Calculated properties

Compound & Symmetry & Case & Theory & Result \\
\hline
B3 MgTe & - & -4.5% uniaxial strain along [111], other dimensions held & LDA & median energy of optical excitations 4.947 eV; E(ε) − E(0) 12.97 meV/atom; uniaxial stress (tension positive) -2.827 GPa \\
Rb2In2As2O & C2/m & - & PBEsol & median energy of optical excitations 3.562 eV \\
HfOI2 & R3m & at 1.5 GPa & r2SCAN+rVV10 & median energy of optical excitations 5.329 eV \\
BiInSb2S3Te3 & Cm & Cm order with 100% unlike pairs & HSE06+D3(BJ) & median energy of optical excitations 2.764 eV \\
CaSiF6 & R-3 & -1% uniaxial strain along [0001] & HSE06+BSE & median energy of optical excitations 13.44 eV \\
beta-PbO & Pbcm & +1% uniaxial strain along [010] & rev-vdW-DF2 & median energy of optical excitations 4.660 eV; E(ε) − E(0) 0.047 meV/atom; uniaxial stress (tension positive) 0.313 GPa \\
ordered Mg0.5Hg0.25Zn0.25S & Cm & +3% biaxial strain in the (010) plane & PBEsol & median energy of optical excitations 5.602 eV; E(ε) − E(0) 12.18 meV/atom; mean in-plane normal stress in the tension-positive convention 3.024 GPa \\
HgPb2O2Cl2 & C2/m & +2.4% biaxial strain in the (010) plane & HSE06+BSE & median energy of optical excitations 5.781 eV \\